First-principles data

Compound; Space group; System; Theory; Computed excess of the least direct gap over the band gap with spin-orbit coupling [eV]
Tl2Hg3Se4; C2/c; gap: HSE06, wavelength: 589, thickness: 500; HSE06 (with PBE's spin-orbit coupling added); 0.13